DFT results

Calculations on melt-quenched amorphous lanthanum lutetium oxynitride (La0.77Lu0.23O1.206N0.196) with r2SCAN+rVV10 (remark: a learned potential made the glass) yield an isochoric specific heat capacity from harmonic phonons at 100 K of 0.161 J/(g K), an isochoric specific heat capacity from harmonic phonons at 150 K of 0.221 J/(g K), an isochoric specific heat capacity from harmonic phonons at 200 K of 0.261 J/(g K), an isochoric specific heat capacity from harmonic phonons at 250 K of 0.286 J/(g K), an isochoric specific heat capacity from harmonic phonons at 300 K of 0.303 J/(g K) and an isochoric specific heat capacity from harmonic phonons at 400 K of 0.323 J/(g K).
Calculations on a-Co0.83Nb0.06Ta0.06Zr0.05 with r2SCAN meta-GGA (remark: a learned potential made the glass) yield an isochoric specific heat capacity from harmonic phonons at 500 K of 0.347 J/(g K) and an isochoric specific heat capacity from harmonic phonons at 600 K of 0.350 J/(g K).
With r2SCAN+rVV10, we obtain for melt-quenched amorphous Si0.89Ti0.11Ox (remark: a learned potential made the glass) an isochoric specific heat capacity from harmonic phonons at 500 K of 0.947 J/(g K) and an isochoric specific heat capacity from harmonic phonons at 600 K of 1.01 J/(g K).
Calculations on melt-quenched amorphous Si0.73Al0.15Na0.12O1.75 with r2SCAN+rVV10 (remark: a learned potential made the glass; the cells have voids) yield an isochoric specific heat capacity from harmonic phonons at 100 K of 0.290 J/(g K), an isochoric specific heat capacity from harmonic phonons at 150 K of 0.443 J/(g K), an isochoric specific heat capacity from harmonic phonons at 200 K of 0.569 J/(g K), an isochoric specific heat capacity from harmonic phonons at 250 K of 0.675 J/(g K), an isochoric specific heat capacity from harmonic phonons at 300 K of 0.763 J/(g K) and an isochoric specific heat capacity from harmonic phonons at 400 K of 0.896 J/(g K).
With r2SCAN+rVV10, we obtain for melt-quenched amorphous hafnium magnesium aluminum oxynitride (Hf0.74Mg0.19Al0.07O0.744N0.687) (remark: a learned potential made the glass) an isochoric specific heat capacity from harmonic phonons at 100 K of 0.118 J/(g K), an isochoric specific heat capacity from harmonic phonons at 150 K of 0.176 J/(g K), an isochoric specific heat capacity from harmonic phonons at 200 K of 0.222 J/(g K), an isochoric specific heat capacity from harmonic phonons at 250 K of 0.257 J/(g K), an isochoric specific heat capacity from harmonic phonons at 300 K of 0.283 J/(g K) and an isochoric specific heat capacity from harmonic phonons at 400 K of 0.317 J/(g K).
Calculations on melt-quenched amorphous Si0.28Sr0.26Al0.23Zr0.23O1.62 with r2SCAN+rVV10 (remark: a learned potential made the glass) yield an isochoric specific heat capacity from harmonic phonons at 500 K of 0.665 J/(g K) and an isochoric specific heat capacity from harmonic phonons at 600 K of 0.694 J/(g K).
With r2SCAN+rVV10, we obtain for melt-quenched amorphous Sn0.66W0.18Ge0.16O2.18 (remark: a learned potential made the glass) an isochoric specific heat capacity from harmonic phonons at 100 K of 0.160 J/(g K), an isochoric specific heat capacity from harmonic phonons at 150 K of 0.235 J/(g K), an isochoric specific heat capacity from harmonic phonons at 200 K of 0.292 J/(g K), an isochoric specific heat capacity from harmonic phonons at 250 K of 0.336 J/(g K), an isochoric specific heat capacity from harmonic phonons at 300 K of 0.369 J/(g K) and an isochoric specific heat capacity from harmonic phonons at 400 K of 0.414 J/(g K).
Calculations on melt-quenched amorphous B0.3Y0.26Zr0.24Si0.2O1.72 with r2SCAN+rVV10 (remark: a learned potential made the glass) yield an isochoric specific heat capacity from harmonic phonons at 100 K of 0.219 J/(g K), an isochoric specific heat capacity from harmonic phonons at 150 K of 0.333 J/(g K), an isochoric specific heat capacity from harmonic phonons at 200 K of 0.423 J/(g K), an isochoric specific heat capacity from harmonic phonons at 250 K of 0.494 J/(g K), an isochoric specific heat capacity from harmonic phonons at 300 K of 0.550 J/(g K) and an isochoric specific heat capacity from harmonic phonons at 400 K of 0.630 J/(g K).